Q: What does G0W0 with spin-orbit coupling give for ordered Mg0.5Cd0.5SiP2 (#82)?
A: The calculated bandgap energy is 2.30 eV.